First-principles data

SrCu2GeSb (P4/nmm) was studied in PBEsol, where its volume of the conventional unit cell (10 atoms) equals 197.3 Å³.
Within PBE, CaO6PbTi2 (P4/mmm, tetragonal) is found to have a volume of the conventional unit cell of 120.9 Å³ and a number of formula units Z of 1.
Within r2SCAN+rVV10, Ba3I8Ra5Te8 (Cm, monoclinic) is found to have a volume of the conventional unit cell of 1966 Å³ and a number of formula units Z of 2.
tetragonal scheelite BiO4V was studied in PET-MAD-S 1.6 (machine-learned potential), where its volume of the conventional unit cell equals 304.4 Å³ and its number of formula units Z equals 4.
GePdV (I-4m2, tetragonal) was studied in r2SCAN, where its volume of the conventional unit cell (Z = 2) equals 102.3 Å³ and its volume per atom equals 17.05 Å³.
Within r2SCAN, Rh2PtZn3 (P4/mmm) is found to have a volume of the conventional unit cell of 81.18 Å³, a number of atoms in the cell of 6 and a volume per atom of 13.53 Å³.
Within HSEsol, AlPtTa (Imma, orthorhombic) is found to have a volume of the conventional unit cell of 182.2 Å³ and a number of formula units Z of 4.
Within r2SCAN, Cs5Cd2F9 (I4/mmm) is found to have a volume of the conventional unit cell (Z = 2) of 704.3 Å³.
AgNiIn3 (P3m1) was studied in PBEsol, where its volume of the conventional unit cell (5 atoms) equals 97.28 Å³.
Within PET-OMat-S (machine-learned potential), AlGa2In2P5 (I-4m2, tetragonal) is found to have a volume of the conventional unit cell of 459.1 Å³, a number of formula units Z of 2 and a volume per atom of 22.96 Å³.
Within CHGNet 0.3.0 (machine-learned potential), AsIn2N (P3m1, trigonal) (remark: doubtful: it relaxed to a cell whose proportions differ from the given one's by over 8%) is found to have a volume of the conventional unit cell of 86.59 Å³, a number of atoms in the cell of 4 and a volume per atom of 21.65 Å³.
Within PET-OMat-S (machine-learned potential), Ge2Sn (C2/m, monoclinic) is found to have a volume of the conventional unit cell (Z = 4) of 334.6 Å³ and a volume per atom of 27.88 Å³.